Simulation summary

compound, symmetry, theory, remark, magnetic moment [μB/formula unit]
defect chalcopyrite cadmium indium selenide, -, r2SCAN+rVV10, -, 0.00
Ni3Co3FeMn, C2/m, PBEsol, another spin order may be lower, 10.95